Computed values

r2SCAN+rVV10 run on MoO3-II (P21/m) finished: conventional cell volume (8 atoms) = 98.79 Å³, volume per atom = 12.35 Å³
PBE run on FeLa2MnO6 (R-3) finished: conventional cell volume (hexagonal axes) = 357.6 Å³, number of formula units Z = 3
r2SCAN run on Ba3SrCu2Se4 (P1) finished: conventional cell volume = 2457 Å³, number of formula units Z = 8
PBE run on half-Heusler HfIrSb (F-43m) finished: conventional cell volume (12 atoms) = 254.6 Å³, volume per atom = 21.22 Å³
r2SCAN+SOC run on YPd2Sn (Fm-3m) finished: conventional cell volume = 307.6 Å³, number of atoms in the cell = 16, volume per atom = 19.23 Å³
HSE06 run on RbNaBa2P2 (P-4m2) finished: conventional cell volume (6 atoms) = 215.1 Å³
MACE-MPA-0 (machine-learned potential) run on LaO4Ta (P2/c) finished: conventional cell volume (Z = 2) = 168.9 Å³
MACE-MPA-0 (machine-learned potential) run on Al4O10SnTi (Amm2) finished: conventional cell volume = 348.9 Å³, number of atoms in the cell = 32, volume per atom = 10.90 Å³
PBE run on AlP2Sb (R3m) finished: conventional cell volume (hexagonal axes) = 321.5 Å³, number of formula units Z = 3, volume per atom = 26.80 Å³
PET-OMat-S (machine-learned potential) run on CuHg3Al8 (Pm-3m) finished: conventional cell volume (12 atoms) = 234.3 Å³
LDA run on Si2TaZr (Pmmm) finished: conventional cell volume = 64.77 Å³, number of formula units Z = 1, volume per atom = 16.19 Å³
r2SCAN run on UNiSi (Pnma) finished: conventional cell volume = 186.0 Å³, number of formula units Z = 4
HSE06 run on AgCdGaSe2Te (Cc) finished: conventional cell volume = 677.1 Å³, number of atoms in the cell = 24
r2SCAN run on CoSe3Y4 (P2/c) finished: conventional cell volume = 387.4 Å³, number of atoms in the cell = 16
PBEsol run on CdZnTe2 (P3m1) finished: conventional cell volume = 123.0 Å³, number of formula units Z = 1, volume per atom = 30.75 Å³
PET-OMat-S (machine-learned potential) run on HgTe5Zn4 (R3m) finished: conventional cell volume (hexagonal axes) = 929.0 Å³, number of atoms in the cell = 30, volume per atom = 30.97 Å³
r2SCAN run on HfO8Sn3 (Immm) finished: conventional cell volume (24 atoms) = 293.7 Å³, volume per atom = 12.24 Å³
r2SCAN+rVV10 run on KTlPb2Cl8 (P2/m) finished: conventional cell volume = 367.1 Å³, number of formula units Z = 1, volume per atom = 30.59 Å³
vdW-DF2 run on Ti4C2SSe (P-6m2) finished: conventional cell volume = 111.4 Å³, number of formula units Z = 1
r2SCAN+rVV10 run on Br3CsHg (P63/mmc) finished: conventional cell volume (10 atoms) = 342.6 Å³, volume per atom = 34.26 Å³
HSE06 run on BaIn2P2 (P21/m) finished: conventional cell volume (Z = 4) = 551.4 Å³
r2SCAN+rVV10 run on C3La2 (C2/m) finished: conventional cell volume (Z = 2) = 168.1 Å³
PBE+U run on Li2NbO8V3 (Cc) finished: conventional cell volume = 611.0 Å³, number of formula units Z = 4, volume per atom = 10.91 Å³
PBEsol run on GePb (F-43m) finished: conventional cell volume = 262.7 Å³, number of formula units Z = 4, volume per atom = 32.83 Å³